Calculated properties

DFT-r2SCAN predicts that BaMg<sub>3</sub>Ge<sub>2</sub> in C2/m, monoclinic has a Ba 5p PDOS per atom integrated over occupied states of 6.0, a Ba 5p-band center vs. E<sub>F</sub> (occupied states) of -13.54 eV, a Ge 4s PDOS per atom integrated over occupied states of 1.7, a Ge 4s-band center vs. E<sub>F</sub> (occupied states) of -8.06 eV, a Ge 4p PDOS per atom integrated over occupied states of 4.3 and a Ge 4p-band center vs. E<sub>F</sub> (occupied states) of -1.86 eV.
DFT-r2SCAN gives ZnGa8Al2 in P4/mmm an Al 3p PDOS per atom integrated over occupied states of 1.7 and an Al 3p-band center vs. E<sub>F</sub> (occupied states) of -5.11 eV.